When RbPdPaS3 (space group Cmcm) is calculated with r2SCAN+rVV10, the cell volume V (24 atoms) is 581.8 Å³ and the volume per atom is 24.24 Å³.
When trigonal ReMo2WS8 (space group P3m1) is calculated with PBE+D3(BJ), the cell volume V (Z = 1) is 206.1 Å³.
When rhombohedral Sn2ZnCdO6 (space group R3) is calculated with BEEF-vdW, the volume of the conventional unit cell (hexagonal axes, 30 atoms) is 387.1 Å³.
We ran MACE-MPA-0 (machine-learned potential) on orthorhombic AlCo2Ta2As (space group Pmm2) and found that its unit-cell volume is 93.97 Å³ and its number of atoms in the cell is 6.
We ran r²SCAN on monoclinic Ti4Cu2O9 (space group C2/m) and found that its cell volume V is 805.8 Å³, its number of atoms in the cell is 60 and its volume per atom is 13.43 Å³.
When tetragonal GaNi2IrB (space group P4/mmm) is calculated with HSEsol, the unit cell volume (Z = 1) is 57.14 Å³ and the volume per atom is 11.43 Å³.
When chalcopyrite LiInSe2 (space group I-42d) is calculated with r2SCAN+D3(BJ)-ATM, the volume of the unit cell is 413.7 Å³, the number of formula units Z is 4 and the volume per atom is 25.86 Å³.
We ran GGA-PBEsol on orthorhombic Co2MgCa2 (space group Immm) and found that its unit cell volume is 198.6 Å³, its number of atoms in the cell is 10 and its volume per atom is 19.86 Å³.
We ran HSE on orthorhombic Pb2CaTe3 (space group Immm) and found that its cell volume V is 408.5 Å³, its number of atoms in the cell is 12 and its volume per atom is 34.04 Å³.
We ran MACE-MPA-0 (machine-learned potential) on ZrPd2Ga (space group Fm-3m) and found that its unit cell volume is 269.8 Å³ and its number of atoms in the cell is 16.
We ran PET-MAD-S 1.6 (machine-learned potential) on cubic Ti3Te (space group Pm-3n) and found that its cell volume V is 138.0 Å³ and its number of atoms in the cell is 8.
When GaAl2N3 (space group Cmc21) is calculated with r²SCAN, the volume of the unit cell (Z = 4) is 257.3 Å³.